Simulation summary

Crystal, Symmetry, Case, Theory, Remark, Result
orthorhombic BaCaMgP2, "Cmc2_1, No. 36", electrons as charge carriers, r2SCAN+SOC, -, Seebeck coefficient S at T = 300 K and doping concentration 1e+18 cm⁻³ -402 μV K⁻¹; Seebeck coefficient S at T = 300 K and doping concentration 1e+19 cm⁻³ -212 μV K⁻¹; Seebeck coefficient S at T = 300 K and doping concentration 1e+20 cm⁻³ -70 μV K⁻¹; Seebeck coefficient S at T = 300 K and doping concentration 1e+21 cm⁻³ -32 μV K⁻¹
monoclinic AgGa(SeO4)2, "C2/m, No. 12", electrons as charge carriers, r2SCAN+SOC, -, Seebeck coefficient S at T = 300 K and doping concentration 1e+18 cm⁻³ -384 μV K⁻¹; Seebeck coefficient S at T = 300 K and doping concentration 1e+19 cm⁻³ -195 μV K⁻¹; Seebeck coefficient S at T = 300 K and doping concentration 1e+20 cm⁻³ -60 μV K⁻¹
orthorhombic AlVMoO7, "Pnma, No. 62", electrons as charge carriers, r2SCAN+SOC, -, Seebeck coefficient S at T = 300 K and doping concentration 1e+18 cm⁻³ -726 μV K⁻¹; Seebeck coefficient S at T = 300 K and doping concentration 1e+19 cm⁻³ -527 μV K⁻¹; Seebeck coefficient S at T = 300 K and doping concentration 1e+20 cm⁻³ -328 μV K⁻¹; Seebeck coefficient S at T = 300 K and doping concentration 1e+21 cm⁻³ -117 μV K⁻¹
monoclinic RhSnS, "P2_1/c, No. 14", electrons as charge carriers, HSE06+SOC, -, Seebeck coefficient S at T = 300 K and doping concentration 1e+18 cm⁻³ -651 μV K⁻¹; Seebeck coefficient S at T = 300 K and doping concentration 1e+19 cm⁻³ -453 μV K⁻¹; Seebeck coefficient S at T = 300 K and doping concentration 1e+20 cm⁻³ -258 μV K⁻¹; Seebeck coefficient S at T = 300 K and doping concentration 1e+21 cm⁻³ -90 μV K⁻¹
rhombohedral CsPrS2, "R-3m, No. 166", electrons as charge carriers, r2SCAN+SOC, -, Seebeck coefficient S at T = 300 K and doping concentration 1e+18 cm⁻³ -522 μV K⁻¹; Seebeck coefficient S at T = 300 K and doping concentration 1e+19 cm⁻³ -326 μV K⁻¹; Seebeck coefficient S at T = 300 K and doping concentration 1e+20 cm⁻³ -146 μV K⁻¹; Seebeck coefficient S at T = 300 K and doping concentration 1e+21 cm⁻³ -39 μV K⁻¹
rhombohedral CdInSbTe, "R3m, No. 160", p-type carriers, r2SCAN+SOC, "The undoped crystal's own electrons and holes change the coefficient by 10 μV/K or more up to 10¹⁸ per cm³ at 600 K and up to 10¹⁹ at 900 K, and the second set's often at heavier doping and lower temperature too. Those values, of which some even have their sign reversed, hang on the gap, and on giving electrons and holes the same relaxation time. r2SCAN usually makes a gap too narrow. HSE06 gives these bands a gap of 0.55 eV", Seebeck coefficient S at T = 300 K and doping concentration 1e+18 cm⁻³ 333 μV K⁻¹; Seebeck coefficient S at T = 300 K and doping concentration 1e+19 cm⁻³ 175 μV K⁻¹; Seebeck coefficient S at T = 300 K and doping concentration 1e+20 cm⁻³ 82 μV K⁻¹; Seebeck coefficient S at T = 300 K and doping concentration 1e+21 cm⁻³ 24 μV K⁻¹
rhombohedral BaCN2, -, electrons as charge carriers, HSE06+SOC, -, Seebeck coefficient S at T = 300 K and doping concentration 1e+18 cm⁻³ -467 μV K⁻¹; Seebeck coefficient S at T = 300 K and doping concentration 1e+19 cm⁻³ -272 μV K⁻¹; Seebeck coefficient S at T = 300 K and doping concentration 1e+20 cm⁻³ -105 μV K⁻¹; Seebeck coefficient S at T = 300 K and doping concentration 1e+21 cm⁻³ -21 μV K⁻¹
russellite Bi2WO6, -, electrons as charge carriers, HSE06+SOC, -, Seebeck coefficient S at T = 300 K and doping concentration 1e+18 cm⁻³ -534 μV K⁻¹; Seebeck coefficient S at T = 300 K and doping concentration 1e+19 cm⁻³ -337 μV K⁻¹; Seebeck coefficient S at T = 300 K and doping concentration 1e+20 cm⁻³ -154 μV K⁻¹; Seebeck coefficient S at T = 300 K and doping concentration 1e+21 cm⁻³ -35 μV K⁻¹
tetragonal CaAl2Te4, "P4/nbm, No. 125", electrons as charge carriers, r2SCAN+SOC, -, Seebeck coefficient S at T = 300 K and doping concentration 1e+18 cm⁻³ -340 μV K⁻¹; Seebeck coefficient S at T = 300 K and doping concentration 1e+19 cm⁻³ -163 μV K⁻¹; Seebeck coefficient S at T = 300 K and doping concentration 1e+20 cm⁻³ -72 μV K⁻¹
tetragonal SrHI, "P4/nmm, No. 129", electrons as charge carriers, r2SCAN+SOC, -, Seebeck coefficient S at T = 300 K and doping concentration 1e+18 cm⁻³ -485 μV K⁻¹; Seebeck coefficient S at T = 300 K and doping concentration 1e+19 cm⁻³ -292 μV K⁻¹; Seebeck coefficient S at T = 300 K and doping concentration 1e+20 cm⁻³ -125 μV K⁻¹; Seebeck coefficient S at T = 300 K and doping concentration 1e+21 cm⁻³ -40 μV K⁻¹
cubic Sr6Si2NF, "Fm-3m, No. 225", p-type carriers, HSE06+SOC, -, Seebeck coefficient S at T = 300 K and doping concentration 1e+18 cm⁻³ 374 μV K⁻¹; Seebeck coefficient S at T = 300 K and doping concentration 1e+19 cm⁻³ 192 μV K⁻¹; Seebeck coefficient S at T = 300 K and doping concentration 1e+20 cm⁻³ 62 μV K⁻¹; Seebeck coefficient S at T = 300 K and doping concentration 1e+21 cm⁻³ 18 μV K⁻¹
triclinic Sr3P4O13, "P-1, No. 2", electrons as charge carriers, r2SCAN+SOC, -, Seebeck coefficient S at T = 300 K and doping concentration 1e+18 cm⁻³ -402 μV K⁻¹; Seebeck coefficient S at T = 300 K and doping concentration 1e+19 cm⁻³ -212 μV K⁻¹; Seebeck coefficient S at T = 300 K and doping concentration 1e+20 cm⁻³ -68 μV K⁻¹
orthorhombic MgTa2O6, "Pbcn, No. 60", p-type carriers, r2SCAN+SOC, -, Seebeck coefficient S at T = 300 K and doping concentration 1e+18 cm⁻³ 720 μV K⁻¹; Seebeck coefficient S at T = 300 K and doping concentration 1e+19 cm⁻³ 522 μV K⁻¹; Seebeck coefficient S at T = 300 K and doping concentration 1e+20 cm⁻³ 329 μV K⁻¹; Seebeck coefficient S at T = 300 K and doping concentration 1e+21 cm⁻³ 165 μV K⁻¹
monoclinic SrAg2SiSe2S2, "C2, No. 5", electrons as charge carriers, HSE06+SOC, -, Seebeck coefficient S at T = 300 K and doping concentration 1e+18 cm⁻³ -318 μV K⁻¹; Seebeck coefficient S at T = 300 K and doping concentration 1e+19 cm⁻³ -140 μV K⁻¹; Seebeck coefficient S at T = 300 K and doping concentration 1e+20 cm⁻³ -38 μV K⁻¹
ZrSnO3, R-3, electrons, r2SCAN+SOC, -, Seebeck coefficient S at T = 300 K and doping concentration 1e+18 cm⁻³ -717 μV K⁻¹; Seebeck coefficient S at T = 300 K and doping concentration 1e+19 cm⁻³ -519 μV K⁻¹; Seebeck coefficient S at T = 300 K and doping concentration 1e+20 cm⁻³ -321 μV K⁻¹; Seebeck coefficient S at T = 300 K and doping concentration 1e+21 cm⁻³ -126 μV K⁻¹
LiNbO3-type PbZnO3, -, p-type carriers, r2SCAN+SOC, "The undoped crystal's own electrons and holes change the coefficient by 10 μV/K or more up to 10¹⁹ per cm³ at 300 K, up to 10²⁰ at 600 K and up to 10²¹ at 900 K, and the second set's often at heavier doping and lower temperature too. Those values, of which some even have their sign reversed, hang on the gap, and on giving electrons and holes the same relaxation time. r2SCAN usually makes a gap too narrow. HSE06 gives these bands a gap of 1.19 eV", Seebeck coefficient S at T = 300 K and doping concentration 1e+18 cm⁻³ 115 μV K⁻¹; Seebeck coefficient S at T = 300 K and doping concentration 1e+19 cm⁻³ 525 μV K⁻¹; Seebeck coefficient S at T = 300 K and doping concentration 1e+20 cm⁻³ 345 μV K⁻¹; Seebeck coefficient S at T = 300 K and doping concentration 1e+21 cm⁻³ 167 μV K⁻¹
triclinic AlVO4, "P-1, No. 2", p-type carriers, HSE06+SOC, "The holes are so heavy that they may hop rather than move in bands, which the calculation assumes", Seebeck coefficient S at T = 300 K and doping concentration 1e+18 cm⁻³ 695 μV K⁻¹; Seebeck coefficient S at T = 300 K and doping concentration 1e+19 cm⁻³ 497 μV K⁻¹; Seebeck coefficient S at T = 300 K and doping concentration 1e+20 cm⁻³ 299 μV K⁻¹; Seebeck coefficient S at T = 300 K and doping concentration 1e+21 cm⁻³ 103 μV K⁻¹
BaCaSn, Pnma, electrons, HSE06+SOC, -, Seebeck coefficient S at T = 300 K and doping concentration 1e+18 cm⁻³ -370 μV K⁻¹; Seebeck coefficient S at T = 300 K and doping concentration 1e+19 cm⁻³ -181 μV K⁻¹; Seebeck coefficient S at T = 300 K and doping concentration 1e+20 cm⁻³ -55 μV K⁻¹; Seebeck coefficient S at T = 300 K and doping concentration 1e+21 cm⁻³ -44 μV K⁻¹
cubic ordered In0.25Al0.75P, "P-43m, No. 215", electrons as charge carriers, HSE06+SOC, -, Seebeck coefficient S at T = 300 K and doping concentration 1e+18 cm⁻³ -497 μV K⁻¹; Seebeck coefficient S at T = 300 K and doping concentration 1e+19 cm⁻³ -301 μV K⁻¹; Seebeck coefficient S at T = 300 K and doping concentration 1e+20 cm⁻³ -124 μV K⁻¹; Seebeck coefficient S at T = 300 K and doping concentration 1e+21 cm⁻³ -36 μV K⁻¹
stannite Cu2CdSiTe4, I-42m, holes, r2SCAN+SOC, "The undoped crystal's own electrons and holes change the coefficient by 10 μV/K or more up to 10¹⁸ per cm³ at 600 K and up to 10¹⁹ at 900 K, and the second set's often at heavier doping and lower temperature too. Those values hang on the gap, and on giving electrons and holes the same relaxation time. r2SCAN usually makes a gap too narrow. HSE06 gives these bands a gap of 1.10 eV", Seebeck coefficient S at T = 300 K and doping concentration 1e+18 cm⁻³ 440 μV K⁻¹; Seebeck coefficient S at T = 300 K and doping concentration 1e+19 cm⁻³ 248 μV K⁻¹; Seebeck coefficient S at T = 300 K and doping concentration 1e+20 cm⁻³ 94 μV K⁻¹; Seebeck coefficient S at T = 300 K and doping concentration 1e+21 cm⁻³ 35 μV K⁻¹
tetragonal AgAlSiSe4, "I-4, No. 82", p-type carriers, HSE06+SOC, -, Seebeck coefficient S at T = 300 K and doping concentration 1e+18 cm⁻³ 620 μV K⁻¹; Seebeck coefficient S at T = 300 K and doping concentration 1e+19 cm⁻³ 424 μV K⁻¹; Seebeck coefficient S at T = 300 K and doping concentration 1e+20 cm⁻³ 237 μV K⁻¹; Seebeck coefficient S at T = 300 K and doping concentration 1e+21 cm⁻³ 91 μV K⁻¹
tetragonal TlIO4, "I4_1/a, No. 88", electrons as charge carriers, HSE06+SOC, -, Seebeck coefficient S at T = 300 K and doping concentration 1e+18 cm⁻³ -570 μV K⁻¹; Seebeck coefficient S at T = 300 K and doping concentration 1e+19 cm⁻³ -373 μV K⁻¹; Seebeck coefficient S at T = 300 K and doping concentration 1e+20 cm⁻³ -186 μV K⁻¹; Seebeck coefficient S at T = 300 K and doping concentration 1e+21 cm⁻³ -57 μV K⁻¹
orthorhombic CaLa2O4, "Pnma, No. 62", electrons as charge carriers, r2SCAN+SOC, -, Seebeck coefficient S at T = 300 K and doping concentration 1e+18 cm⁻³ -521 μV K⁻¹; Seebeck coefficient S at T = 300 K and doping concentration 1e+19 cm⁻³ -325 μV K⁻¹; Seebeck coefficient S at T = 300 K and doping concentration 1e+20 cm⁻³ -154 μV K⁻¹
triclinic SiAsS, "P-1, No. 2", p-type carriers, r2SCAN+SOC, -, Seebeck coefficient S at T = 300 K and doping concentration 1e+18 cm⁻³ 550 μV K⁻¹; Seebeck coefficient S at T = 300 K and doping concentration 1e+19 cm⁻³ 353 μV K⁻¹; Seebeck coefficient S at T = 300 K and doping concentration 1e+20 cm⁻³ 166 μV K⁻¹; Seebeck coefficient S at T = 300 K and doping concentration 1e+21 cm⁻³ 42 μV K⁻¹